| compound | space group | functional | net moment [μB per atom] |
|---|---|---|---|
| AsCo2Mn | #63 | r2SCAN | 0.0 |